Task: estimate the vdW-DF2 result for BaCa3O4 (Cmmm).
Answer: harmonic average of the effective mass of holes over crystal directions 0.979 m0

Task: estimate the SOGGA11 result for tetragonal KBiHf2O6 (P4mm) (remark: doubtful).
Answer: harmonic average of the effective mass of holes over crystal directions 1.813 m0

Q: What does r2SCAN+D3(BJ) give for orthorhombic C16H8Se3 (P212121)?
A: The harmonic average of the effective mass of holes over crystal directions is 3.816 m0.

Q: What does TASK give for triclinic C10H15N3O8 (P1) (pressure: 4 GPa) (remark: doubtful)?
A: The harmonic average of the effective mass of holes over crystal directions is 5.555 m0.